Calculated properties

| compound | symmetry | method | remark | result |
|---|---|---|---|---|
| ZrTaN2 | P-3m1 | DFT-r2SCAN | - | unit cell volume (4 atoms) 46.37 Å³ |
| AlInSi2O7 | C2 | vdW-DF-cx | - | cell volume (22 atoms) 239.1 Å³ |
| Sr3CaCu2O6 | Cm | DFT-r2SCAN | - | unit-cell volume (24 atoms) 335.0 Å³ |
| TaNb2W3 | P2/m | DFT-r2SCAN | - | unit cell volume (6 atoms) 100.6 Å³ |
| ScMo2B2 | P4/mbm | DFT-r2SCAN | - | cell volume (10 atoms) 118.9 Å³; volume per atom 11.89 Å³ |
| Pt4Ge | Cmmm | DFT-PBEsol | - | cell volume V (10 atoms) 158.7 Å³ |
| LiHg3 | P6_3/mmc | DFT-r2SCAN | - | conventional cell volume 171.9 Å³; number of atoms in the cell 8 |
| MgZn4O5 | P3m1 | PET-OMat-S (machine-learned potential) | - | cell volume V 247.5 Å³; number of formula units Z 2 |
| Ti3MoN2 | Pc | PET-OMat-S (machine-learned potential) | - | unit cell volume 150.1 Å³; number of atoms in the cell 12 |
| Ni4ZnO5 | C2/m | DFT-r2SCAN | not the ground state | conventional cell volume (20 atoms) 185.4 Å³; volume per atom 9.268 Å³ |
| BaPaUO6 | P4/nmm | r2SCAN+U | - | unit-cell volume 322.2 Å³; number of formula units Z 2 |
| HfTaAlC | P-6m2 | DFT-r2SCAN | - | cell volume 121.9 Å³; number of atoms in the cell 8; volume per atom 15.24 Å³ |